First-principles data

According to HSE06+D3, trigonal Sn2SiS2Se4 (P3m1) (at p = 2 GPa) has a lowest optical phonon at the zone centre (negative if imaginary) of 20.69 cm⁻¹.
According to rVV10, tetragonal Ca2MnO2Cl2 (I4/mmm) has a lowest optical phonon at the zone centre (negative if imaginary) of 92.15 cm⁻¹.